With PET-OMat-S (machine-learned potential), we obtain for MgPb$_{2}$S$_{2}$SnTe$_{2}$ (P2/m) (remark: doubtful: the cell and its end members may not have kept one structure) an energy of mixing from MgPb2SnTe4 and MgPb2SnS4 in the P2/m structure of 76.86 meV/atom.